DFT results

| compound | symmetry | method | remark | result | lab value |
|---|---|---|---|---|---|
| lanthanum copper oxide (LaCu$_{3}$O$_{6}$) | #88 | DFT (r2SCAN) | - | density 5.73 g/cm³; energy above competing phases 56 meV/atom; cohesive energy 4.66 eV/atom | - |
| Ba$_{2}$Cd$_{2}$Cu$_{4}$HgZn | #21 | DFT (PBEsol) | - | density 7.871 g/cm³; mean distance to the nearest neighbour 2.720 Å; lattice constant a 6.234 Å; lattice constant b 11.02 Å; lattice constant c 6.263 Å; mean distance from Zn to its 4 nearest neighbours 2.592 Å | - |
| non-crystalline Ta$_{13.5}$Hf$_{12.5}$Al$_{6.1}$O$_{67.9}$ | - | r2SCAN+rVV10 | a learned potential made the glass | density 7.74 g/cm³ | - |
| non-crystalline Si$_{29.6}$Ba$_{12.1}$O$_{32}$N$_{26.2}$ | - | r2SCAN+rVV10 | a learned potential made the glass | density 3.769 g/cm³; Young's modulus 90.693 GPa; mean coordination of the cations 5.056; mean bond length 2.215 Å; formation energy -2.207 eV/atom | - |
| hafnium tin iridium oxide (Hf$_{12}$Sn$_{3}$IrO$_{32}$) | #5 | DFT (r2SCAN) | - | density 9.15 g/cm³; energy above competing phases 59 meV/atom; cohesive energy 7.04 eV/atom | - |
| non-crystalline germanium-arsenic-antimony-selenium (25 at.% Ge, 14 at.% As, 17 at.% Sb and 44 at.% Se) | - | r2SCAN+rVV10 | a learned potential made the glass | density 4.92 g/cm³ | - |
| copper zirconium nitride (CuZr$_{2}$N$_{3}$) | #194 | DFT (r2SCAN) | - | density 6.03 g/cm³; energy above competing phases 34 meV/atom; cohesive energy 6.31 eV/atom | - |
| AlFO$_{3}$Ti | #84 | DFT (r2SCAN) | - | density 3.98 g/cm³; energy above competing phases 62 meV/atom; cohesive energy 6.33 eV/atom | - |
| K$_{2}$O$_{12}$P$_{3}$PrZr | #198 | DFT (r2SCAN) | - | density 3.39 g/cm³ | - |
| Ca3Mg3La4 | P2/m | DFT (PBEsol) | doubtful: the cells may differ in a second way, such as a distortion that only some of them made, so their differences needn't come from the stated change | density 3.875 g/cm³; mean distance to the nearest neighbour 3.388 Å; mean distance from Ca to its 12 nearest neighbours 3.609 Å; mean distance from Mg to its 12 nearest neighbours 3.575 Å | - |
| gadolinium rhodium boride (GdRh$_{3}$B$_{2}$) | #191 | r2SCAN+rVV10 | - | density 10.35 g/cm³; energy above competing phases -8 meV/atom; cohesive energy 6.48 eV/atom; states at Fermi level 0.49 per eV per atom | - |
| orthorhombic MgN$_{2}$Si | - | DFT (r2SCAN) | - | density 3.16 g/cm³; energy above competing phases -216 meV/atom; cohesive energy 5.36 eV/atom | density 3140 kg/m³ (ceramic, 300 K) |